- Mg14CrAl (space group P-6m2): r2SCAN number of electrons per f.u. not assigned to any atom 1.55
- sodium trihydrogen selenite (NaH<sub>3</sub>Se<sub>2</sub>O<sub>6</sub>) (space group P2<sub>1</sub>/c, no. 14), on the r2SCAN structure: QSGW calculated minimum vertical gap between the valence and conduction bands 8.91 eV [measured: optical gap 4.9 eV (single crystal, 298 K, approximate value, optical absorption edge)]
- Ag<sub>5</sub>ZnIn (space group P4/mmm, no. 123): r2SCAN elastic stiffness C11 104 GPa, elastic stiffness C12 72.8 GPa, elastic stiffness C13 80.3 GPa, elastic stiffness C33 107 GPa, elastic stiffness C44 30.9 GPa, elastic stiffness C66 10.0 GPa
- Mg6In5Bi (space group Immm): r2SCAN (ρλ)_max (worst transport axis) 12.3 ×10⁻¹⁶ Ω m²
- Ni7O8 (space group Fm-3m): r2SCAN+U shear modulus of elasticity 99 GPa, Young's modulus 252 GPa
- InGaPSb (space group P3m1), +2.25% shear strain between [0001] and [1-100]: PBEsol (remark: without LO-TO splitting) highest Γ-point phonon frequency 327 1/cm
- LiYHfS<sub>4</sub> (space group Imma, no. 74): r2SCAN volume 23.0 Å³/atom
- NbTi3Sb2P2 (space group P3m1): r2SCAN lowest optical-branch frequency at the BZ center (negative for an imaginary mode) 97.69 1/cm